Within r2SCAN, NaAg7Cl12 (Im-3, #204) is found to have a net magnetization of 0.068 T and a P(EF) of -18 %.
TaFe4Pd (F-43m, #216) was studied in r2SCAN, where its net magnetization equals 1.35 T and its P(EF) equals 20 %.
Tl6ReCl12 (R-3) was studied in r2SCAN+rVV10, where its net magnetization equals 0.021 T and its P(EF) equals 96 %.
Within r2SCAN, Fe8Zn (I4/mmm, #139) is found to have a net magnetization of 2.29 T and a P(EF) of -50 %.
Ni6ZnIn (P4/mmm, #123) was studied in r2SCAN, where its net magnetization equals 0.29 T and its P(EF) equals -64 %.
KAgAuBr6 (P1, #1) was studied in r2SCAN+rVV10, where its net magnetization equals 0.040 T.
Within r2SCAN, MgNb3Co8 (P3m1) is found to have a net magnetization of 1.01 T and a P(EF) of -46 %.
Within r2SCAN, La4Ag2N (I4/mmm, #139) is found to have a net magnetization of 0.022 T and a P(EF) of -7 %.